[DFT-r2SCAN] barium metaniobate (BaNb2O6) (P4/mmm, no. 123): volume of the unit cell (Z = 1) = 127.7 Å³, volume per atom = 14.19 Å³
[r2SCAN+rVV10] KNbSe2 (P63/mmc, no. 194): volume of the unit cell = 180.7 Å³, number of atoms in the cell = 8
[DFT-r2SCAN] Ba2Zr3Ir7Pt2Al5 (P4mm): volume of the unit cell = 715.2 Å³, number of formula units Z = 2
[r2SCAN+U] CaMn3O6 (P21/c): volume of the unit cell (Z = 8) = 872.0 Å³
[DFT-r2SCAN] VCoB3 (Cmcm, no. 63): volume of the unit cell (Z = 4) = 154.0 Å³, volume per atom = 7.700 Å³
[DFT-HSE06] Be3(BO3)(CO3)(OH) (P21): volume of the unit cell = 283.7 Å³, number of formula units Z = 2
[vdW-DF-cx] NbWS4 (P-6m2, no. 187): volume of the unit cell (Z = 1) = 109.6 Å³
[DFT (LDA)] tin disulfide (SnS2) (Fd-3m, no. 227): volume of the unit cell (Z = 16) = 1071 Å³